Calculated properties

SrCa2Zr2O7 in Cmc2_1, no. 36 (species: O2) was studied in r2SCAN, where its reaction energy for O2 evolution equals 11.47 eV per molecule and its mass loss as O2 in the first decomposition step equals 5.8 %.